crystal & symmetry & case & theory & remark & result \\
\hline
SrNb2O3(PO4)2 & R-3m & holes & r²SCAN+SOC & - & maximum PF/τ at room temperature 22 ×10¹⁰ W/(m K² s); maximum PF/τ at 600 K 21 ×10¹⁰ W/(m K² s); maximum PF/τ at 900 K 21 ×10¹⁰ W/(m K² s) \\
Li$_{4}$O$_{3}$H$_{3}$Cl & P2$_{1}$/m, monoclinic & - & DFT (r2SCAN) & - & principal EFG component V$_{zz}$ at the Cl site 1.18 ×10²¹ V/m²; Cl quadrupolar asymmetry parameter η$_{Q}$ 0.15; abs(C$_{Q}$) for Cl 2.34 MHz; frequency of the uppermost Cl NQR line 1.17 MHz \\
MnVC & P2$_{1}$2$_{1}$2, orthorhombic & (120) surface & DFT (r2SCAN) & - & surface energy per unit area 2.51 J m⁻² \\
SrBa$_{2}$BN$_{3}$ & P4/mmm, tetragonal & valence-band holes & r²SCAN+SOC & The undoped crystal's own electrons and holes change the coefficient by 10 μV/K or more up to 10¹⁸ per cm³ at 900 K, and the second set's often at heavier doping and lower temperature too. Those values hang on the gap, and on giving electrons and holes the same relaxation time. r2SCAN usually makes a gap too narrow & Seebeck coefficient at 600 K and a carrier concentration of 1e+18 cm⁻³ 731 μV/K; Seebeck coefficient at 600 K and a carrier concentration of 1e+19 cm⁻³ 534 μV/K; Seebeck coefficient at 600 K and a carrier concentration of 1e+20 cm⁻³ 341 μV/K; Seebeck coefficient at 600 K and a carrier concentration of 1e+21 cm⁻³ 170 μV/K \\
Sr4Bi2O9 & P21/c & - & DFT (r2SCAN) & - & dE_g/dP 43.7 meV/GPa; calculated slope of E$_{g}$ versus the natural logarithm of volume -4.60 eV; calculated direct band gap deformation potential ∂E$_{g}$,dir/∂ln V -4.34 eV; bulk modulus (K) 105 GPa \\
Sn$_{3}$S$_{2}$BrCl & Cm, monoclinic & - & DFT (LDA) & doubtful: it includes the strain energy of another functional's geometry & enthalpy of formation -0.73 eV per atom \\
PmHICl & R3m, rhombohedral & - & r²SCAN+rVV10 & - & valence-band hole effective mass within the ab plane 1.0 mₑ; effective mass of holes in the c direction 4.4 mₑ \\
I4/mmm Sm2O2Te(103) on R-3m Bi2Te3(0001) & - & - & r²SCAN+rVV10 & - & work of separation 0.41 J m⁻²; shortest nearest-neighbour distance across the interface 3.10 Å \\